Simulation summary

Calculations on LiHgAsO4 (Cmcm) with r2SCAN yield a mass that the first step gives off as O2 of 2.3 %.